With r2SCAN with spin–orbit coupling, we obtain for C$_7$H$_6$N$_2$S$_2$ in P2$_1$/c, monoclinic a valence spin splitting of 0.00 meV, a valence spin splitting coefficient α of 0.00 eV Å, a conduction spin splitting of 0.00 meV and a conduction spin splitting coefficient α of 0.00 eV Å.
Calculations on Ti3Nb2In2 in C2/m with r2SCAN meta-GGA yield a Curie temperature of 87 K, a mean field temperature of 124 K and a magnon bandwidth of 205 meV.
Calculations on a defect pair of Zn on the Al site and Ti on the Al site in w-aluminum nitride with HSE06 hybrid DFT (remark: at or just beyond a band edge in HSE06) yield a transition level above valence band (-1/-2) of 5.65 eV and a transition level below conduction band (-1/-2) of -0.05 eV.
With r2SCAN meta-GGA, we obtain for the (201) surface of Ca$_2$ZnGe$_2$O$_7$ in P-42$_1$m, tetragonal a surface energy of 0.90 J/m².
Calculations on Ba$_2$ZnHgO$_4$ in P2$_1$/m, monoclinic (2 + 2 superlattice) with mBEEF (remark: doubtful: it includes the strain energy of another functional's geometry) yield an energy of formation of -2.04 eV per atom.
Calculations on NaCaVCl$_6$ in P-31c, trigonal with r2SCAN+U+rVV10 yield a field gradient's asymmetry (V) of 0.00, a quadrupole coupling size (V) of 9.22 MHz, a highest NQR line (V) of 1.98 MHz, a field gradient Vzz (Cl) of 8.77 ×10²¹ V/m², a field gradient's asymmetry (Cl) of 0.62 and a quadrupole coupling size (Cl) of 17.3 MHz.
With HSE06 with spin–orbit coupling, we obtain for CaGaGe in P63/mmc a undoped Seebeck coefficient (a, 300 K) of -17 μV/K, a undoped Seebeck coefficient (a, 600 K) of -33 μV/K, a undoped Seebeck coefficient (a, 900 K) of -46 μV/K and a undoped Seebeck coefficient (c, 900 K) of -40 μV/K.
With GGA-PBEsol, we obtain for TaRuCoAl in Pmmm, orthorhombic an energy of formation of -0.46 eV per atom.
With r2SCAN meta-GGA, we obtain for Sr$_2$MgCu$_3$Ga$_4$ in P-4m2, tetragonal a permittivity at 633 nm (ε1) of -15 and a permittivity at 633 nm (ε2) of 12.
Calculations on V$_2$CrMn$_3$ in R-3m, rhombohedral (on the lattice of Mo2CrMn3) with TM yield a density of states within about 0.2 eV of the Fermi level of 1.744 states/eV per atom.
With HSE06 hybrid DFT, we obtain for F on the S site in ordered Cd$_{0.8}$Zn$_{0.2}$S in R3m, rhombohedral (site 3a at 0 0 0.65) (remark: further charges may be stable) a transition level above valence band (+1/-1) of 2.16 eV and a transition level below conduction band (+1/-1) of 0.03 eV.
With r2SCAN meta-GGA, we obtain for Sc$_3$ZnAl$_2$ in P4/mmm, tetragonal a mean interband ε2 from 800 to 2500 nm of 20.
With r2SCAN meta-GGA, we obtain for the 121Sb nuclear gamma resonance (NGR) spectrum of V$_2$CSb in R-3m, rhombohedral an isomer shift against InSb (Sb) of -0.19 mm/s, a quadrupole coupling (Sb) of 11.03 mm/s, a field gradient Vzz (Sb) of -25.2 ×10²¹ V/m² and a field gradient's asymmetry (Sb) of 0.00.
With r2SCAN meta-GGA, we obtain for Mg2CdS3 in Fdd2 (remark: signs depend on the cell's orientation) an electrons' part of the Pockels coefficient (r13) of -1.03 pm/V, an electrons' part of the Pockels coefficient (r23) of 1.05 pm/V, an electrons' part of the Pockels coefficient (r42) of 1.05 pm/V, an electrons' part of the Pockels coefficient (r51) of -1.04 pm/V and an electrons' part of the Pockels coefficient (r33) of -0.02 pm/V.
Calculations on Ba$_2$Si$_3$O$_8$ (dibarium trisilicate) in P2$_1$/c, monoclinic with r2SCAN meta-GGA yield a mean Bader basin volume (Ba) of 25.7 Å³, a mean Bader basin volume (Si) of 2.8 Å³ and a mean Bader basin volume (O) of 18.0 Å³.
With MS2, we obtain for WMn2 in Fd-3m a volume of 11.9 Å³ per atom.
Calculations on CeMn₂GeN in Cmcm, No. 63 with r2SCAN meta-GGA yield a net moment of 0.20 μB per atom.
Measurements on unstrained Mo3Al2C (β-Mn type, P4332) find a band gap of 0 eV (a metal, no gap). Calculations on Mo3Al2C in P4132 (+1.6% uniaxial strain along [111]) with revTPSS yield a calculated band gap of 0.00 eV.
With PET-OMat-S (machine-learned potential), we obtain for YBiO$_4$ in I4$_1$/amd, tetragonal (-1.6% biaxial strain in the (001) plane) an energy relative to the unstrained cell of 4.524 meV/atom and a mean in-plane stress, positive in tension of -2.858 GPa.
With r2SCAN meta-GGA, we obtain for dysprosium aluminate perovskite a mean electron mass of 1.80 electron masses.
Calculations on BaMoF$_5$ in C2/c, monoclinic with r2SCAN+U yield an electron density of states mass of 4.3 m_e, an effective density of conduction states at 300 K of 2.2e+20 per cm³, a distance to the next conduction band of its spin of 0.48 eV, a hole density of states mass of 25 m_e, an effective density of valence states at 300 K of 3.1e+21 per cm³ and a distance to the next valence band of its spin of 0.19 eV.
With r2SCAN+rVV10, we obtain for K$_4$Re$_2$OCl$_{10}$ in I4/mmm, tetragonal a gap slope with pressure of -34.1 meV/GPa, a calculated gap slope with log volume of 0.70 eV, a calculated least direct gap slope with log volume of 0.50 eV, a log moment slope with log volume of 0.09 and a hydrostatic bulk modulus of 20.6 GPa.
With r2SCAN+U, we obtain for NaCr(CO3)(SO4) in P21 an energy above hull of 66 meV/atom and a density of 2.76 g/cm³.
Calculations on Rb$_2$BaOsO$_4$ in I-4, tetragonal with r2SCAN meta-GGA yield a nearest neighbours (Os–O) of 1.89 Å, a nearest neighbours (Rb–O) of 2.69 Å and a nearest neighbours (Ba–O) of 2.83 Å.
With r2SCAN meta-GGA, we obtain for SrCaCu$_2$As$_2$ in P-3m1, trigonal a lowest optical phonon at the zone centre (negative if imaginary) of 81.65 cm⁻¹.
With r2SCAN meta-GGA, we obtain for PN$_2$H (phospham) in P2$_1$2$_1$2$_1$, orthorhombic a nearest neighbours (N–H) of 1.02 Å and a nearest neighbours (P–N) of 1.59 Å.
With r2SCAN meta-GGA, we obtain for LaPt$_2$GaAl in P4/nmm, tetragonal a nearest neighbours (Pt–Ga) of 2.54 Å, a nearest neighbours (Pt–Al) of 2.55 Å and a nearest neighbours (La–Ga) of 3.29 Å.
Calculations on Y6BiSe3S2 in C2/m with r2SCAN meta-GGA yield a states at the Fermi level of 0.44 per eV per atom.
Calculations on interstitial Bi in BaBi$_2$O$_6$ in P-31m, trigonal with r2SCAN, against HSE06's band edges yield a defect's deepest level, from the nearer band edge of 0.78 eV.
With r2SCAN meta-GGA, we obtain for Mg$_4$Rh$_3$Pt in I4/mmm, tetragonal an absorption of a small sphere in water (400 to 700 nm) of 24 μm²/μm³ and an absorption of a small sphere in water (700 to 1350 nm) of 5.7 μm²/μm³.
Calculations on PrBr2 in R3m with HSE06 hybrid DFT (remark: 4f levels left out) yield a calculated band gap of 0.71 eV.
With r2SCAN meta-GGA, we obtain for L12 MgAg3 in Pm-3m an energy of formation of -0.12 eV per atom.